| Compound | Space group | System | experiment | Method | Remark | Result |
|---|---|---|---|---|---|---|
| Sb2O3 | Fd-3m, No. 227 | - | formation enthalpy -1440.6 kJ/mol for Sb4O6 (cubic, 298 K) | BEEF-vdW | - | E_form -1.32 eV atom⁻¹ |
| BaLu2O4 | Fd-3m, No. 227 | - | - | r2SCAN+SOC | - | valence-band spin splitting Δ_v 0.00 meV; valence-band spin-splitting constant 0.00 eV Å; conduction-band spin splitting 0.00 meV; SOC-induced spin-splitting parameter α (conduction band) 0.00 eV Å |
| Ba2ScMg3Sn4 | P-4m2, No. 115 | - | - | DFT-r2SCAN | - | Sn 5p PDOS per atom integrated over occupied states 3.9; centroid of the occupied Sn 5p PDOS (E_F = 0) -2.26 eV |
| Cu5Ga2Al | I4/mmm | - | - | DFT-r2SCAN | - | volume 12.6 A^3/atom |
| Al2SbAs | R3m, No. 160 | - | - | r2SCAN+rVV10 | - | magnetization M 0.00 μB per atom |
| Y3Ni2 | R-3, No. 148 | - | - | DFT-r2SCAN | - | ρλ along the worst axis 30.0 ×10⁻¹⁶ Ω m² |
| CuP | P-1, No. 2 | spin-unpolarized | - | r2SCAN+rVV10 | - | E_form -0.03 eV atom⁻¹ |
| LaPtGa3 | I-4m2, No. 119 | - | - | DFT-r2SCAN | - | bare intraband plasma frequency ħω_p 4.94 eV; minimum unscreened ħω_p over polarizations 4.89 eV; lowest plasmon energy 13.79 eV; percentage of solar radiation absorbed by an opaque slab 42 %; T_vis of a 10 nm film 22 %; spectral width of the hyperbolic regime 0.00 eV |
| famatinite-type Cu3SbSe4 | - | - | - | DFT-r2SCAN | without LO-TO splitting | highest phonon wavenumber at q = 0 (without LO–TO splitting) 206 cm^-1 |
| AgCo3Al4 | P4/mmm, No. 123 | - | - | WC | - | N(E) within ~0.2 eV of E_F 0.489 states/eV per atom |
| γ-Y2Si2O7 | - | Al_Si, at the defect's most favorable μ limit | - | r2SCAN with HSE06 band edges | further charges may be stable | midgap formation energy 0.15 eV |
| Ba2RhPt3Sb4 | P-4m2, No. 115 | - | - | DFT-r2SCAN | - | ω_p 4.04 eV; √⟨v_F²⟩ 5.06 ×10⁵ m/s; electrical resistivity times electron MFP 16.6 ×10⁻¹⁶ Ω m²; smallest principal plasma frequency 1.96 eV; maximum plasma frequency 4.75 eV; resistivity scaling figure of merit ρλ for the best axis 12.0 ×10⁻¹⁶ Ω m² |